Simulation summary

Mg5MnCl12 (magnesium manganese chloride) (C2/m, no. 12); r2SCAN+U+rVV10; local magnetic moment on Mn 4.49 Bohr magnetons
EuGa2I6 (europium gallium iodide) (R3, no. 146); r2SCAN+rVV10; local magnetic moment on Eu 6.93 Bohr magnetons
CoPt (Pmma); DFT (r2SCAN); local magnetic moment on Co 2.24 Bohr magnetons; local magnetic moment on Pt 0.45 Bohr magnetons; vs experimental value: CoPt (CuAuI type, P4/mmm): ordered moment = 1.6 μB (for Co, atomically ordered), ordered moment = 0.25 μB (for Pt, ordered)
UTcS3 (Pnma); DFT (r2SCAN); local magnetic moment on U 1.94 Bohr magnetons; local magnetic moment on Tc -0.77 Bohr magnetons
YCrTaO6 (yttrium chromium tantalum oxide) (P-31c, no. 163); r2SCAN+U; local magnetic moment on Cr 1.72 Bohr magnetons
BiCo2O6 (P-31m); r2SCAN+U; local magnetic moment on Co 0.18 Bohr magnetons; local magnetic moment on O 0.10 Bohr magnetons
Co2Pt4CuAu (P4mm); DFT (r2SCAN); local magnetic moment on Cu 0.03 Bohr magnetons
Ca3InH2 (calcium indium hydride) (Cmcm, no. 63); DFT (r2SCAN); local magnetic moment on In 0.27 Bohr magnetons
YFe5Al intermetallic (Pnma, no. 62); DFT (r2SCAN); local magnetic moment on Y -0.28 Bohr magnetons; local magnetic moment on Al -0.15 Bohr magnetons
Hf4MnRu3 intermetallic (P4/mmm, no. 123); DFT (r2SCAN); local magnetic moment on Mn 0.49 Bohr magnetons
CeMg2Ni9 (R-3m); DFT (r2SCAN); local magnetic moment on Ce -0.40 Bohr magnetons
KBe2MoF8 (potassium beryllium molybdenum fluoride) (R-3, no. 148); r2SCAN+U; local magnetic moment on Mo 1.78 Bohr magnetons
Hf3TaFe8 intermetallic (R3m, no. 160); DFT (r2SCAN); local magnetic moment on Ta -0.71 Bohr magnetons
Tl2Cr2VSe6 (thallium chromium vanadium selenide) (C2/m, no. 12); DFT (r2SCAN); local magnetic moment on Cr 2.91 Bohr magnetons; local magnetic moment on V 1.68 Bohr magnetons
SrNiUSe3 (strontium nickel uranium selenide) (Cmcm, no. 63); DFT (r2SCAN); local magnetic moment on Ni -0.42 Bohr magnetons; local magnetic moment on U 2.22 Bohr magnetons
La2Y2Ag intermetallic (I4/mmm, no. 139); DFT (r2SCAN); local magnetic moment on Y 0.30 Bohr magnetons